Computed values

| compound | space group | method | result |
|---|---|---|---|
| La2SbN | Pnma | r2SCAN+rVV10 | elastic stiffness constant C44 40.4 GPa; elastic stiffness constant C55 30.9 GPa; elastic stiffness constant C66 41.7 GPa |
| monoclinic Ni3CoGe4 | Pm, monoclinic | r2SCAN | Co 3d contribution to N(E_F) in states per eV per Co atom 0.65; Ni 3d contribution to N(E_F) in states per eV per Ni atom 0.31; Ge 4s contribution to N(E_F) in states per eV per Ge atom 0.043; Ge 4p contribution to N(E_F) in states per eV per Ge atom 0.15 |